When Na₆FeO₄ (space group P6₃mc) is calculated with r²SCAN, the total magnetic moment per formula unit is 0.00 μB.
When Li₃Cu₂P₂ (space group P6₃mc) is calculated with r²SCAN, the total magnetic moment per formula unit is 0.00 μB.
We ran HSE06 on Pb₂CdF₆ (space group Immm) and found that its total magnetic moment per formula unit is 0.00 μB.
We ran r²SCAN on YScNi₂P₂ (space group Pmn2₁) and found that its total magnetic moment per formula unit is 0.00 μB.